Crystal, Space group, Case, Functional, Remark, Result, experimental value
HfTcSn, I4/mmm, -, r2SCAN meta-GGA, -, reflectance (450 nm) 47 %; reflectance (550 nm) 49 %; reflectance (633 nm) 49 %; reflectance (650 nm) 50 %, -
perovskite YVO3, Pnma, "V and Y on each other's sites, charge: 0", r2SCAN+U, -, energy to exchange two nearby atoms 2.72 eV, -
Ru2VSi, Fm-3m, -, revTPSS, -, spin moment of V 0.80 μB, -
TaCo3, I4/mmm, -, EAM (force field), without LO-TO splitting, top optical phonon 281 cm⁻¹, -
LaCuMgSe3, P2_1/m, -, r2SCAN meta-GGA, -, mean Bader basin volume (La) 21.7 Å³; mean Bader basin volume (Cu) 13.1 Å³; mean Bader basin volume (Mg) 6.1 Å³; mean Bader basin volume (Se) 32.4 Å³, -
La2YCu3O6, C2/m, +3% biaxial (001) strain at constant perpendicular cell length, GGA-PBEsol, -, mean distance to the nearest neighbour 1.969 Å; shortest distance from O to its first shell of neighbours 1.822 Å; longest distance from O to its first shell of neighbours 1.830 Å, -
Cr5Rh6Ge, Immm, -, r2SCAN meta-GGA, -, resistivity times mean free path along worst axis 31.2 ×10⁻¹⁶ Ω m², -
Ba2IrCu, R3m, biaxially strained by -0.75% in the (0001) plane, r2SCAN meta-GGA, -, lowest optical phonon at the zone centre (negative if imaginary) 56.02 cm⁻¹, -
scandium oxysulphide, P-3m1, T/K = 600, r2SCAN meta-GGA, -, lattice thermal conductivity 6.8 W/(m K); isotopically pure lattice thermal conductivity 6.9 W/(m K); lattice thermal conductivity in 100 nm grains 5.6 W/(m K); lattice thermal diffusivity 2.4 mm²/s; isochoric heat capacity 2.89 MJ/(m³ K); heat capacity weighted anharmonic linewidth percent of frequency 2.8, -
Na2LaSbS4, Imma, -, r2SCAN meta-GGA, -, energy above hull 35 meV/atom; cohesive energy 3.99 eV/atom; density 3.73 g/cm³; formation energy with spin-orbit coupling -1.431 eV/atom, -
FeNi4Cu, Pmmm, -, r2SCAN meta-GGA, -, interband ε2 (3 eV) 12; interband ε2 (5 eV) 5.2, -
C10H16O5, P1, -, r2SCAN+rVV10, -, mean electron mass 1.20 electron masses, -
2H-tungsten(IV) selenide, P6_3/mmc, -, HSE06+D3(BJ), -, calculated band gap 1.49 eV, band gap = 1.2 eV (indirect)
V3Zn2N, P4132, -, r2SCAN+SOC, "The undoped crystal's own electrons and holes change the coefficient by 10 μV/K or more up to 10²¹ per cm³ at 300 K, up to 10²¹ at 600 K and up to 10²¹ at 900 K, and the second set's often at heavier doping and lower temperature too. Those values, of which some even have their sign reversed, hang on the overlap, and on giving electrons and holes the same relaxation time. r2SCAN can close a real gap. HSE06 gives these bands no gap", undoped Seebeck coefficient with scattering by density of states (300 K) 19 μV/K; undoped Seebeck coefficient with scattering by density of states (600 K) 19 μV/K; undoped Seebeck coefficient with scattering by density of states (900 K) 19 μV/K, -
SrCoGa, P4/nmm, -, HISS, -, density of states within about 0.2 eV of the Fermi level 0.192 states/eV per atom, -
MnV(PO4)2, P21/m, -, r2SCAN+U, -, volume 11.8 Å³ per atom, -
La2NiPtP2, P-6m2, -, r2SCAN meta-GGA, -, unscreened plasma energy of free electrons 2.83 eV; least unscreened plasma energy over polarisations 1.67 eV; lowest plasmon 14.24 eV; sunlight absorbed by an opaque piece 55 %; daylight through a 10 nm film 33 %; width of hyperbolic range 0.00 eV, -
Hf2Mn7, C2/m, -, r2SCAN meta-GGA, -, states at the Fermi level per eV per atom of its element (Hf 5d) 0.83; states at the Fermi level per eV per atom of its element (Mn 3d) 0.64, -
rubidium bromide, P6_3/mmc, -, r2SCAN meta-GGA, -, mean electronic relative permittivity 2.409; long-wavelength refractive index (mean over directions) 1.552; birefringence (extraordinary less ordinary index) 0.027, "RbBr (NaCl structure, Fm-3m): electronic permittivity = 2.33 (square of refractive index); RbBr (rocksalt, Fm-3m): refractive index = 1.55 (single crystal)"
Sr2ZnSbN, P2_1/m, T/K = 300, r2SCAN+rVV10, -, lattice thermal conductivity within one 100 nm grain (a) 2.0 W/(m K); lattice thermal conductivity within one 100 nm grain (b) 3.2 W/(m K); lattice thermal conductivity within one 100 nm grain (c) 1.4 W/(m K), -
trigonal tantalum hemicarbide (0001)/cubic yttrium antimonide (100), -, -, r2SCAN+rVV10, -, work of separation 2.60 J/m²; shortest distance across 2.78 Å; contact potential 0.99 eV, -
LiGaS2, Amm2, -, PET-OMat-S (machine-learned potential), -, transverse speed of sound in a polycrystal 2.558 km/s; elastic Debye temperature 310.4 K, -
ordered Mg0.9375Zn0.0625O, P4/mmm, -, r2SCAN meta-GGA, -, electron mass (in the ab plane) 0.38 m_e; electron mass (along c) 0.39 m_e, -
Ta4IrCu3, Pmmm, -, SevenNet-0 (machine-learned potential), without LO-TO splitting, top optical phonon 229 cm⁻¹, -